Simulation summary

Task: estimate the r2SCAN result for LaCuSn2 [Cmcm].
Answer: unit cell volume (16 atoms) 391.4 Å³

Q: What does PBEsol give for tetragonal MoGeSi [I4mm]?
A: The unit cell volume (6 atoms) is 84.36 Å³.

Task: estimate the PBEsol result for B2 VRu.
Answer: unit cell volume (2 atoms) 26.22 Å³

Q: What does LDA give for chalcopyrite AgGaS₂ [I-42d]?
A: The unit cell volume (16 atoms) is 328.2 Å³.